Calculated properties

Crystal & Space group & System & Theory & Remark & Result \\
\hline
Na$_4$Ce$_2$Cl$_9$ & P-3c1 & - & r2SCAN+U & - & net magnetic moment μ 0.20 μB per atom \\
Rb2SeOF4 & Cmcm & - & r²SCAN & - & F-site V$_{zz}$ 11.6 ×10²¹ V/m²; EFG asymmetry parameter η at the F site 0.19 \\
Ca$_3$Zn$_2$Si$_2$ & C2/m & - & r²SCAN & - & Zn-site V$_{zz}$ 11.1 ×10²¹ V/m²; EFG asymmetry parameter η at the Zn site 0.21; magnitude of C$_Q$(Zn) 32.9 MHz; highest nuclear quadrupole resonance frequency of zinc 9.77 MHz; Si-site V$_{zz}$ 4.19 ×10²¹ V/m²; EFG asymmetry parameter η at the Si site 0.21 \\
ZnLaYAl & F-43m & - & HISS & - & bulk modulus B 58 GPa \\
CrMnIr$_2$ & P4/mmm & - & PBEsol & - & electron-phonon mass enhancement parameter λ of minority-spin carriers 0.45; electron–phonon transport coupling constant λ$_{tr}$ for minority-spin carriers 0.51 \\
Na2Te2O5 & C2/c & Co on Te's site, site 8f at 0.06 0.5 0.18 & r2SCAN with HSE06 band edges & further charges may be stable & number of unpaired electrons in the 0 charge state 3; number of unpaired electrons in the -1 charge state 4; number of unpaired electrons in the -2 charge state 3; number of unpaired electrons in the -3 charge state 2 \\
ordered Sn$_{0.125}$Ge$_{0.75}$Si$_{0.125}$ & P3m1 & under 1 GPa & revTPSS & - & atomic volume 23.8 Å^3/atom \\
Mg3CoO4 & Cmmm & - & r2SCAN+U shifted to the HSE06 gap & - & refractive index n along [100] at λ = 589 nm 1.81; refractive index for 589 nm light polarised parallel to the b-axis 1.81; refractive index along the c axis at 589 nm 1.82 \\
C9H9ClN4O & P-1 & - & r2SCAN+rVV10 & - & 2p orbital population per N atom (occupied states) 3.4; occupied N 2p band center relative to the valence band maximum -5.45 eV; 3p orbital population per Cl atom (occupied states) 5.1; occupied Cl 3p band center relative to the valence band maximum -3.28 eV \\
Sc$_2$S$_3$ & C2/m & vacancy on the sulfur sublattice, Wyckoff position 4i (0.26, 0, 0.76), at the chemical potential limit that most favours the defect & r2SCAN with HSE06 band edges & further charges may be stable & formation energy (charge +2, Fermi level at VBM) -1.19 eV; formation energy (charge +1, Fermi level at VBM) 0.67 eV; formation energy (charge 0, Fermi level at VBM) 2.57 eV \\
CaNb3S6 & P6322 & - & r²SCAN & - & imaginary part of the interband dielectric function at 0.5 eV 0.18; imaginary part of the interband dielectric function at 0.75 eV 0.00; imaginary part of the interband dielectric function at 1 eV 0.00; imaginary part of the interband dielectric function at 1.25 eV 0.00; imaginary part of the interband dielectric function at 1.5 eV 0.15; imaginary part of the interband dielectric function at 2 eV 1.6 \\
NaPr(SeO$_4$)$_2$ & P-1 & fluorine-on-oxygen substitution, 2i site at (0.44, 0.41, 0.18), in equilibrium with the host's decomposition products & r2SCAN with HSE06 band edges & - & formation energy (E$_F$ = E$_g$/2) 1.64 eV \\
NaInW$_2$O$_8$ & P2/c & - & r²SCAN & without LO-TO splitting & highest Γ-point phonon frequency 991 cm^-1 \\
cubic perovskite SrVO$_3$ (110) surface & - & - & r²SCAN & - & electron work function 4.12 eV \\
Pd$_3$As$_2$S$_8$ & P-3m1 & absolute temperature 300 K & r2SCAN+rVV10 & - & frequency at which the normalised accumulated lattice thermal conductivity reaches 50% 28 cm^-1; frequency at which the normalised accumulated lattice thermal conductivity reaches 90% 117 cm^-1 \\
MoRu4Ga3 & I4/mmm & - & r²SCAN & - & bulk modulus B 249 GPa \\
La(OH)2Cl & Pnma & - & r²SCAN & - & electron m* (∥ b) 1.7 m0; electron effective mass along a 4.3 m0; electron effective mass along the c axis 6.0 m0 \\
CuTcN2 & P-6m2 & - & r²SCAN & - & formation energy from the elements -0.11 eV/atom \\
AgNbO3 & Pbcm & - & LAK & - & formation energy from the elements -2.21 eV/atom \\
Cs2S3 & Cmc21 & - & r²SCAN & - & refractive index n$_a$ (E ∥ a) 2.053; refractive index for light polarized along the b axis 1.840; n (E ∥ c) 1.869 \\
Mn6Co5Ir & Immm & - & r²SCAN & - & average partial charge on manganese by Bader partitioning 0.56 e; average partial charge on cobalt by Bader partitioning -0.40 e; average partial charge on iridium by Bader partitioning -1.33 e \\
Ag$_2$SnSe$_3$ & Imm2 & - & r2SCAN with spin–orbit coupling & The undoped crystal's own electrons and holes change the coefficient by 10 μV/K or more up to 10²⁰ per cm³ at 300 K, up to 10²⁰ at 600 K and up to 10²⁰ at 900 K, and the second set's often at heavier doping and lower temperature too. Those values, of which some even have their sign reversed, hang on the overlap, and on giving electrons and holes the same relaxation time. r2SCAN can close a real gap & undoped a-axis Seebeck coefficient at 300 K 31 μV/K; undoped a-axis Seebeck coefficient at 600 K 7 μV/K; undoped a-axis Seebeck coefficient at 900 K -25 μV/K; undoped thermopower at 300 K with ∇T along b -99 μV/K; undoped thermopower at 600 K with ∇T along b -114 μV/K; undoped thermopower at 900 K with ∇T along b -108 μV/K \\
KBO$_2$ & I-42d & - & r²SCAN & - & average electron effective mass 0.49 m0 \\
NbCuGa$_2$ & P4/mmm & - & r²SCAN & without LO-TO splitting & highest Γ-point phonon frequency 261 cm^-1 \\